Simulation summary

| compound | space group | system | functional | result |
|---|---|---|---|---|
| Er<sub>2</sub>NiS | Cmcm | - | r2SCAN meta-GGA | enthalpy of formation -1.36 eV per atom |
| Zn<sub>2</sub>GaO<sub>2</sub>N | Cmc2<sub>1</sub> | nitrogen on the oxygen site (N<sub>O</sub>), in equilibrium with the phases into which the crystal would decompose | r²SCAN with HSE06 band edges | formation energy ΔE<sub>f</sub> with the Fermi level at the center of the bandgap 2.06 eV |
| CaGaO(BO<sub>3</sub>) | Ccc2 | - | r2SCAN meta-GGA | powder d<sub>eff</sub> 0.52 pm/V; maximum second-order NLO coefficient d for co-polarized fundamental and SH waves 0.86 pm/V; Miller's rule coefficient Δ 0.105 pm/V |
| SrLaSn6 | P4/mmm | - | r2SCAN meta-GGA | rigidity modulus 27.8 GPa; E-modulus 70.9 GPa; Poisson's ratio 0.27; D<sub>calc</sub> 6.96 g/cm³; bulk modulus B 52.2 GPa; Ranganathan–Ostoja-Starzewski anisotropy index 0.26 |
| Ba<sub>4</sub>Zn<sub>2</sub>Sb<sub>3</sub>P | Cm | - | DFT (PBEsol) | cell volume per atom 32.8 Å3/atom |
| SrCaIrGa | R3m | - | r²SCAN+rVV10 | stiffness matrix element C<sub>11</sub> 80.6 GPa; stiffness matrix element C<sub>12</sub> 52.1 GPa; stiffness matrix element C<sub>13</sub> 15.0 GPa; stiffness matrix element C<sub>33</sub> 28.9 GPa; stiffness matrix element C<sub>44</sub> 6.5 GPa; stiffness matrix element C<sub>14</sub> 2.5 GPa |
| Co<sub>2</sub>Ni<sub>5</sub>Pt<sub>2</sub> | C2/m | - | r2SCAN meta-GGA | g(E<sub>F</sub>) 0.94 per eV per atom |
| Mg<sub>2</sub>SbN | P6<sub>3</sub>/mmc | temperature: 300 | PET-OMat, anharmonic (SCPH), at 300 K, on a structure that the potential relaxed and DFT didn't | volume at room temperature from SCPH with a machine-learned potential 17.55 Å3/atom |
| RbTlFe2Br8 | P-1 | - | r²SCAN+U+rVV10 | electron m* (∥ a) 3.5 mₑ; electron effective mass in a direction tilted 3 degrees from the perpendicular to the ab plane 42 mₑ |
| C27H24FeN2 | P1 | - | r²SCAN+rVV10 | C 2p orbital occupancy per atom 2.8; VBM-referenced center of mass of the occupied C 2p partial DOS -5.53 eV |
| NaLiMnBr2Cl2 | Pm | - | MACE-MPA-0 (machine-learned potential) | enthalpy of formation -1.51 eV per atom |
| Co<sub>3</sub>Si<sub>4</sub> | Pnma | - | r2SCAN meta-GGA | ε<sub>1</sub> at 633 nm 11; ε″(633 nm) 21 |